FeSe in P6_3/mmc | DFT (PBEsol) | volume of the conventional unit cell 59.22 Å³ | number of atoms in the cell 4
ZrPo in P6_3/mmc | MS1 | volume of the conventional unit cell (Z = 2) 101.7 Å³
PbGeSi3 in Imm2 | DFT (PBEsol) | volume of the conventional unit cell (Z = 4) 477.6 Å³
DyGd2Co7C2 in P63/mmc | PBE+U | volume of the conventional unit cell 311.5 Å³ | number of formula units Z 2
CuSbN2F6 in Pnma | r2SCAN+rVV10 | volume of the conventional unit cell (Z = 4) 598.0 Å³
InGaAl2P4 in P-4m2 | DFT (PBE) | volume of the conventional unit cell 177.1 Å³ | number of formula units Z 1
In2SnTe in I-42d | DFT-LDA | volume of the conventional unit cell 548.6 Å³ | number of formula units Z 4
Sr2LaO3 in I4/mmm | r2SCAN+rVV10 | volume of the conventional unit cell 202.6 Å³ | number of atoms in the cell 12 | volume per atom 16.88 Å³
NbFe4Pt in F-43m | r2SCAN meta-GGA | volume of the conventional unit cell 314.9 Å³ | number of atoms in the cell 24
Rh3Co2 in Cmmm | BEEF-vdW | volume of the conventional unit cell 132.6 Å³ | number of formula units Z 2 | volume per atom 13.26 Å³
Cd5MgS4Se2 in Pmm2 | DFT (PBEsol) | volume of the conventional unit cell (12 atoms) 305.2 Å³
Li2CrSe2 in I-42d | r2SCAN+rVV10 | volume of the conventional unit cell (Z = 4) 427.6 Å³
SrCu2RhN3 in P-1 | r2SCAN meta-GGA | volume of the conventional unit cell 405.7 Å³ | number of atoms in the cell 28
CsCl-type ErAu | revTPSS | volume of the conventional unit cell (2 atoms) 43.56 Å³ | volume per atom 21.78 Å³
NaInS2 in P-3m1 | PET-OMAD-S (machine-learned potential) | volume of the conventional unit cell 83.85 Å³ | number of formula units Z 1
YNiP in P6_3/mmc | DFT (PBE) | volume of the conventional unit cell (12 atoms) 204.2 Å³